1. SnCuPF (P4/mmm): PET-MAD-S 1.6 (machine-learned potential) unit cell volume 69.57 Å³, number of formula units Z 1, volume per atom 17.39 Å³
2. palladium diselenide (Pa-3): mBEEF cell volume 240.2 Å³, number of formula units Z 4
3. orthorhombic ZnGeN2 (Pna21): PBEsol cell volume 181.0 Å³, number of formula units Z 4
4. Mg2PI (P3m1): PBEsol cell volume V 118.7 Å³, number of formula units Z 1
5. Rb2NaPuO4 (P2/m): r2SCAN+U volume of the conventional unit cell 136.6 Å³, number of atoms in the cell 8
6. MnFe2Pt (P-6m2): PBE (remark: doubtful) unit cell volume 50.21 Å³, number of formula units Z 1
7. Al6GaBP8 (F-43m): r2SCAN+SOC volume of the conventional unit cell 1238 Å³, number of atoms in the cell 64
8. Al3GaN2P2 (Pm): MACE-MPA-0 (machine-learned potential) unit-cell volume (8 atoms) 121.7 Å³
9. Ta2V3Rh (R-3m): BLYP unit cell volume (hexagonal axes, Z = 3) 283.5 Å³
10. Pt2NiIn (P4/mmm): PBEsol conventional cell volume 59.60 Å³, number of atoms in the cell 4, volume per atom 14.90 Å³
11. NaBiSe2 (R-3m): r2SCAN+rVV10 conventional cell volume (hexagonal axes, Z = 3) 316.6 Å³, volume per atom 26.38 Å³
12. silicon(IV) oxide (Pmn21): r2SCAN+rVV10 conventional cell volume (Z = 8) 356.4 Å³, volume per atom 14.85 Å³